With LDA, we obtain for L12 Fe3Pd (space group Pm-3m) (remark: doubtful) a cell volume of 45.29 Å³ and a number of atoms in the cell of 4.
Calculations on I8BrCl3 (space group P1, No. 1) with r2SCAN+D3(BJ) yield a cell volume (Z = 1) of 485.7 Å³.